When LiCu2Al (space group Fm-3m, no. 225) is calculated with r2SCAN, the ρ is 5.39 g/cm3, the decomposition energy (negative if stable) is -12 meV per atom, the atomization energy per atom is 3.45 eV atom⁻¹ and the D(E_F) is 0.27 per eV per atom.